Computed values

- Si2Sb2O in I4/mmm: MACE-MPA-0 (machine-learned potential) unit-cell volume (10 atoms) 273.5 Å³
- BeZn3S2Se2 in Amm2: DFT-HSE06 volume of the unit cell (16 atoms) 319.2 Å³
- YOs2Si2 in I4/mmm: r2SCAN+rVV10 unit cell volume 165.5 Å³, number of atoms in the cell 10
- NaLiCuW2O8 in P1: LDA+U cell volume V 139.7 Å³, number of formula units Z 1
- C11H10AuCl4N in P-1: r2SCAN+rVV10 unit-cell volume (54 atoms) 651.8 Å³, volume per atom 12.07 Å³
- Pd6SnSb in P4/mmm: DFT-PBEsol unit cell volume (Z = 1) 126.0 Å³, volume per atom 15.75 Å³
- half-Heusler LiMgP in F-43m: DFT-r2SCAN volume of the conventional unit cell 215.5 Å³, number of atoms in the cell 12
- HfWVIrO8 in Pmmm: DFT-PBEsol unit cell volume 133.6 Å³, number of formula units Z 1
- Cd3ZnSe4 in I-42m: DFT-r2SCAN volume of the conventional unit cell 434.1 Å³, number of formula units Z 2
- CaSnBi2 in P4/mmm: DFT-PBEsol conventional cell volume (4 atoms) 114.0 Å³
- Sn6GeC9 in R3m: RPBE cell volume V (hexagonal axes) 762.5 Å³, number of formula units Z 3
- SrLaI4 in C2/c: r2SCAN+rVV10 unit cell volume 935.8 Å³, number of atoms in the cell 24
- Y6NiCuGe4 in P2/c: DFT-r2SCAN volume of the unit cell (24 atoms) 538.6 Å³
- TlGaF6 in R-3: PET-MAD-S 1.6 (machine-learned potential) cell volume (hexagonal axes, Z = 3) 318.2 Å³, volume per atom 13.26 Å³
- Sr2HfSnO6 in C2/m: vdW-DF-cx unit cell volume 272.6 Å³, number of formula units Z 2
- YHfZr6Cu4 in I4mm: DFT-r2SCAN cell volume 473.3 Å³, number of atoms in the cell 24
- Ga2AlSb3 in Cc: DFT-PBE unit cell volume 718.8 Å³, number of formula units Z 4, volume per atom 29.95 Å³
- TiMo6S14Br12 in R-3m: r2SCAN+D4 unit cell volume (hexagonal axes) 2623 Å³, number of formula units Z 3
- Ge2SeS in Pmc21: DFT-r2SCAN cell volume V 187.6 Å³, number of formula units Z 2
- wurtsalt ZnZrN2: r2SCAN+rVV10 unit cell volume 48.76 Å³, number of formula units Z 1
- Li2MgCdTe2Br2 in Pmc21: DFT-r2SCAN unit cell volume 487.5 Å³, number of formula units Z 2
- antifluorite K2O in Fm-3m: DFT-r2SCAN volume of the conventional unit cell (12 atoms) 257.9 Å³
- Mg3Zn2Cu in Cmmm: DFT-PBEsol volume of the unit cell (12 atoms) 197.1 Å³
- Ba2Sn2N3F3 in Cm: DFT-PBE volume of the unit cell 346.9 Å³, number of atoms in the cell 20, volume per atom 17.34 Å³